Calculated properties

When Y6NiGe2 (P-62m) is calculated with MACE-MPA-0 (machine-learned potential), the unit-cell volume (9 atoms) is 225.0 Å³.
We ran r²SCAN on EuNi2 (P63/mmc) and found that its unit-cell volume (Z = 4) is 190.2 Å³.
When AuCdSb (P213) is calculated with r²SCAN, the unit-cell volume is 297.1 Å³ and the number of formula units Z is 4.
When GaSiTe (R-3m) is calculated with r2SCAN+D4, the unit-cell volume (hexagonal axes, Z = 6) is 481.1 Å³.
When AgGaOS (P21/c) is calculated with r²SCAN, the unit-cell volume is 293.3 Å³ and the number of formula units Z is 4.
We ran PET-OMAD-S (machine-learned potential) on T2-MgAl2C2 (P-3m1) and found that its unit-cell volume is 56.73 Å³ and its number of atoms in the cell is 5.
We ran LDA on Ti2InC (P63/mmc) and found that its unit-cell volume (8 atoms) is 114.2 Å³.
When Ho2O2Te (I4/mmm) is calculated with r²SCAN, the unit-cell volume (10 atoms) is 188.0 Å³.